Computed values

rhombohedral ScLiS2 (space group R-3m); PET-MAD-S 1.6 (machine-learned potential); average volume per atom: 17.9 Å3/atom